DFT results

Task: estimate the PET-OMat-S (machine-learned potential) result for Ge4SeS3 (P1, triclinic) (remark: doubtful: it includes the strain energy of another functional's geometry).
Answer: relative energy E_rel (reference: Cm ordering) -0.197 meV/atom